DFT results

Compound & Space group & Theory & Largest Zn–ligand distance in the first coordination shell [Å] \\
\hline
La2Pt4ZnAg3 & C222 & r²SCAN & 2.827 \\